compound; space group; functional; remark; result
Sc3NbN4; Cmmm; vdW-DF3-opt1; -; unit-cell volume (16 atoms) 174.5 Å³
SrAg₂SiSe₄; I4̄2m, #121; DFT-HSE06; -; "conventional cell volume (Z = 2) 405.6 Å³; volume per atom 25.35 Å³"
Al₂PAs; R3m, #160; DFT-PBE; -; "volume of the unit cell (hexagonal axes) 266.6 Å³; number of atoms in the cell 12"
PdAg₃; I4/mmm, #139; PET-OMAD-S (machine-learned potential); -; cell volume V (8 atoms) 128.1 Å³
TiCu₃; P4/mmm, #123; PET-OMAD-S (machine-learned potential); -; "unit cell volume 49.79 Å³; number of formula units Z 1"
NiMo₃Al₂B₄; Cm, #8; SOGGA; -; "cell volume V (20 atoms) 212.5 Å³; volume per atom 10.63 Å³"
Sr₂IrRuFe₂Pb₄; C222, #21; DFT-r2SCAN; doubtful; "unit cell volume (Z = 2) 481.6 Å³; volume per atom 24.08 Å³"
InGaP2; P3m1; DFT-PBEsol; -; cell volume (4 atoms) 90.75 Å³